First-principles data

- hexagonal GaPd2Ca (P63/mmc): revTPSS volume of the unit cell (8 atoms) 151.4 Å³
- orthorhombic PdLaO3 (Pnma): r2SCAN volume of the unit cell 260.2 Å³, number of atoms in the cell 20
- rhombohedral RhSrCl6 (R-3m): PBEsol volume of the unit cell (hexagonal axes, Z = 3) 636.8 Å³, volume per atom 26.53 Å³
- Sr2MnTcO6 (Fm-3m): r2SCAN volume of the unit cell (Z = 4) 465.6 Å³
- cubic boron monophosphide: r2SCAN volume of the unit cell 93.08 Å³, number of atoms in the cell 8
- tetragonal In2TlRbTe4 (P4/mcc): r2SCAN+rVV10 volume of the unit cell 548.5 Å³, number of atoms in the cell 16
- rhombohedral LuRbSe2 (R-3m): PET-OMAD-S (machine-learned potential) volume of the unit cell (hexagonal axes) 344.5 Å³, number of formula units Z 3
- hexagonal niobium(IV) selenide (P63/mmc): r2SCAN+D3(BJ) volume of the unit cell 259.9 Å³, number of atoms in the cell 12, volume per atom 21.66 Å³